Computed values

At the PET-OMAD-S (machine-learned potential) level, Cs2HgGeSe4 [No. 82] shows a unit cell volume of 534.9 Å³ and a number of formula units Z of 2.
According to r2SCAN+rVV10, Bi2CuSnSe5 (bismuth copper tin selenide) [No. 36] has a unit cell volume of 926.6 Å³ and a number of atoms in the cell of 36.
According to SCAN+rVV10, Mg2BiN (magnesium bismuth nitride) [No. 166] has a unit cell volume (hexagonal axes, Z = 3) of 206.8 Å³ and a volume per atom of 17.23 Å³.
At the r2SCAN level, BaSr3Ag [Cm] shows a unit cell volume (20 atoms) of 961.4 Å³ and a volume per atom of 48.07 Å³.
At the r2SCAN level, NbH [Cccm] shows a unit cell volume of 82.96 Å³, a number of atoms in the cell of 8 and a volume per atom of 10.37 Å³.
According to LDA, MnCo2PtNi4 intermetallic [No. 123] has a unit cell volume of 86.41 Å³ and a number of formula units Z of 1.
At the r2SCAN level, MnAuSn [F-43m] shows a unit cell volume of 255.4 Å³, a number of formula units Z of 4 and a volume per atom of 21.28 Å³.
At the PBE level, BeZn2 [Amm2] shows a unit cell volume (12 atoms) of 151.8 Å³.
According to r2SCAN, Zn3BeTe4 (zinc beryllium telluride) [No. 121] has a unit cell volume of 431.4 Å³ and a number of formula units Z of 2.
At the PBE+D3(BJ) level, ZrS2 (zirconium sulfide) [No. 164] shows a unit cell volume (Z = 1) of 65.37 Å³.
According to r2SCAN, Pb3SnS4 (lead tin sulfide) [No. 12] has a unit cell volume of 418.3 Å³, a number of formula units Z of 2 and a volume per atom of 26.14 Å³.
According to vdW-DF-cx, Cr3Si-type Nb3Rh has a unit cell volume (8 atoms) of 134.3 Å³.